Formula; Space group; Functional; Heat of formation [eV/atom]
GaVO4; C2/m; r2SCAN; -2.31
CaHfAs2; R-3m; r2SCAN; -1.36
MgHfH4 (magnesium hafnium hydride); P6_3mc; r2SCAN; -0.42
AlMo3O6; Pna21; r2SCAN; -2.13
ZrSnS4 (zirconium tin sulfide); C2/m; r2SCAN+rVV10; -1.09
GaAlNP; R3m; r2SCAN; -0.52
Ag2MgMnCl6 (silver magnesium manganese chloride); R3; r2SCAN+U; -1.36
Rb3TlSb2; Ibam; r2SCAN+rVV10; -0.45